First-principles data

monoclinic LaBi5O9 (Cm), hole transport by r2SCAN+SOC → absolute Seebeck coefficient S(T = 600 K) at doping level N = 1e+18 cm⁻³ 723 uV/K, absolute Seebeck coefficient S(T = 600 K) at doping level N = 1e+19 cm⁻³ 525 uV/K, absolute Seebeck coefficient S(T = 600 K) at doping level N = 1e+20 cm⁻³ 325 uV/K, absolute Seebeck coefficient S(T = 600 K) at doping level N = 1e+21 cm⁻³ 111 uV/K
rhombohedral LaCoNi2 (R-3m) by r2SCAN meta-GGA → occupation n_5d per La atom 2.3, occupied La 5d band center relative to the Fermi level -2.49 eV, occupation n_4f per La atom 0.2, occupied La 4f band center relative to the Fermi level -1.94 eV, occupation n_3d per Co atom 7.6, occupied Co 3d band center relative to the Fermi level -2.95 eV
rhombohedral BiFeAl2O6 (R3), neutral aluminum vacancy (V(Al)) (site 2 of 2), 40 atoms per supercell, pure elements as reference by optB88-vdW (remark: not the ground state; doubtful: it includes the strain energy of another functional's geometry) → E_form 8.66 eV
tetragonal RaPtSi3 (I4mm) by r2SCAN meta-GGA → V/N 20.8 Å3/atom
cubic Ba2ScPuO6 (Fm-3m) by r2SCAN+U → magnitude of the Pu spin magnetic moment with spin-orbit coupling 2.56 Bohr magnetons
HoMnGe (Pnma) by r2SCAN meta-GGA → reflectance at a wavelength of 450 nm 47 %, reflectance at a wavelength of 550 nm 44 %, reflectance at a wavelength of 633 nm 43 %, reflectance at a wavelength of 650 nm 45 %
beta-ZrNCl, 300 K by r2SCAN+rVV10 → cutoff frequency for 50% of the phonon heat transport in 100 nm grains 110 cm-1, cutoff frequency for 90% of the phonon heat transport in 100 nm grains 227 cm-1
hexagonal Zr4SnC2As (P-6m2) by SG4 (remark: doubtful: the average over energy may be far from the value at the Fermi level itself, and can even change the other way) → density of states N(E) averaged over approximately EF ± 0.2 eV 0.290 states/eV per atom
triclinic ordered GeSe0.25S0.75 (P-1) by r2SCAN's bands fitted to HSE06's (with spin-orbit coupling) → Eg of the adopted band structure in HSE06 with spin-orbit interaction 1.60 eV
2H-SnS2 (P-3m1), at 300 K by r2SCAN+rVV10 → median speed of heat-carrying phonons along the highest-κ direction 2.8 km s⁻¹, median τph (heat carriers, highest-κ direction) 16 ps
rhombohedral Mn2FeNbO6 (R3) by r2SCAN+U → bulk modulus B0 167 GPa
Ca4Cu5Sn3 (Cm) by r2SCAN meta-GGA → Ca 3d partial density of states at the Fermi level per eV per Ca atom 0.30, Cu 3d partial density of states at the Fermi level per eV per Cu atom 0.052, Sn 5s partial density of states at the Fermi level per eV per Sn atom 0.017, Sn 5p partial density of states at the Fermi level per eV per Sn atom 0.29